DFT results

Co3Ni4Ir (C2/m) by r2SCAN + SOC → magnetic anisotropy field 4.5 T, magnetic hardness parameter 1.39, bound on the energy product 277 kJ/m³, spin magnetisation 1.18 T
Mg7Mn (P-6m2) by r2SCAN + SOC → magnetic anisotropy field 0.15 T, magnetic hardness parameter 0.51, bound on the energy product 17 kJ/m³, spin magnetisation 0.29 T